Q: What does DFT (r2SCAN) give for SnTi3C2 MAX phase?
A: The K0 is 170 GPa.

Task: estimate the DFT (r2SCAN) result for Li2SnGeS4 (Cm).
Answer: mean atomic volume 21.7 Å3/atom

Q: What does optB86b-vdW give for BN (F-43m)?
A: The νTO(Γ) is 1031 cm-1.
When it is measured, the zone-centre TO phonon is 1054.7 cm⁻¹ (cubic, zinc blende, 298 K, Raman scattering).

Task: estimate the DFT (r2SCAN) result for InZn4Ag4 (I4/mmm).
Answer: partial DOS of Ag 4d states at EF per eV and Ag atom 0.038, partial DOS of Zn 3d states at EF per eV and Zn atom 0.005, partial DOS of In 5s states at EF per eV and In atom 0.076 and partial DOS of In 5p states at EF per eV and In atom 0.49

Task: estimate the DFT (r2SCAN) result for BiCu5Y12 (Immm).
Answer: E_f -0.24 eV atom⁻¹

Task: estimate the hybrid DFT (HSE06) result for a vanadium atom occupying a silicon lattice site in alpha-Si3N4 (direct coordinates 0.08 0.51 0, Wyckoff symbol 6c).
Answer: ZPL energy for electron capture by the 0 charge state 3.44 eV, E_rel (e⁻ capture at q = 0) 0.79 eV, average phonon energy for electron capture in charge state 0 113 meV, lower bound on the Huang–Rhys factor S for electron capture in charge state 0 7.1, classical barrier height Eb for radiationless electron capture at defect charge 0 2.21 eV and free-to-bound emission peak (radiative electron capture, initial q = 0) 2.65 eV

Q: What does PET-OMat-S (machine-learned potential) give for Sc2TeSeH2 (P-6m2)?
A: The lowest zone-centre optic mode frequency (negative when imaginary) is 118.8 cm-1.

Task: estimate the DFT (r2SCAN) result for Y3P2S (Immm).
Answer: 44 component of the elastic stiffness tensor in Voigt notation 50.7 GPa, 55 component of the elastic stiffness tensor in Voigt notation 93.3 GPa and 66 component of the elastic stiffness tensor in Voigt notation 51.4 GPa